## Bi₃CoNb₁₂O₃₆ (P1)
r²SCAN results
volume of the conventional unit cell: 689.5 Å³
number of formula units Z: 1

## δ′-NbN
SevenNet-l3i5 (machine-learned potential) results
volume of the conventional unit cell: 43.82 Å³
number of atoms in the cell: 4

## Ga₄Ge₂TeSe (I4̄)
PET-MAD-S 1.6 (machine-learned potential) results
volume of the conventional unit cell: 401.2 Å³
number of formula units Z: 2

## TaPt (P4/nmm)
GGA-PBEsol results
volume of the conventional unit cell: 65.74 Å³
number of formula units Z: 2

## zero-dimensional perovskite Cs₄PbBr₆
r²SCAN results
volume of the conventional unit cell (hexagonal axes): 2887 Å³
number of formula units Z: 6

## Ge₆Si (C2/m)
MACE-MPA-0 (machine-learned potential) results
volume of the conventional unit cell (Z = 4): 639.7 Å³
volume per atom: 22.85 Å³

## LaInS₂ (R3m)
r2SCAN+rVV10 results
volume of the conventional unit cell (hexagonal axes): 344.3 Å³
number of formula units Z: 3

## Cs₂Hg₃I₈ (Cm)
GGA-PBE results
volume of the conventional unit cell (Z = 2): 1369 Å³